{"compound": "Sb4Se3S3", "space_group": "Pmc21", "method": "r2SCAN", "calculated EP at the smallest direct gap [eV]": 0.02}
{"compound": "Zn2Te3O8", "space_group": "C2/c, #15", "system": "gap: HSE06, wavelength: 589, thickness: 500", "method": "r2SCAN", "calculated EP at the smallest direct gap [eV]": 0.29}
{"compound": "SiSe (silicon monoselenide)", "space_group": "Pnma, #62", "method": "r2SCAN", "calculated EP at the smallest direct gap [eV]": 0.22}
{"compound": "Zn(N3)2 (zinc azide)", "space_group": "C2, #5", "method": "r2SCAN", "calculated EP at the smallest direct gap [eV]": 0.04}
{"compound": "V2O3", "space_group": "C2/c", "method": "r²SCAN+U", "calculated EP at the smallest direct gap [eV]": 0.14, "calculated absorption onset relative to the band gap [eV]": 0.10, "optical anisotropy Δn (589 nm)": 0.505, "index of refraction at 589 nm": 2.45}